* Ba$_2$Ti$_2$O$_5$ [Imma]: HSE06 calculated energy gap for one spin direction 3.84 eV
* La$_5$Ti$_2$O$_{12}$ [C2/m]: HSE06 calculated energy gap for one spin direction 4.56 eV
* Sr$_2$AlO$_4$ [I4/mmm]: HSE06 calculated energy gap for one spin direction 6.24 eV
* CuNiSnS$_4$ [Imma]: HSE06 calculated energy gap for one spin direction 1.49 eV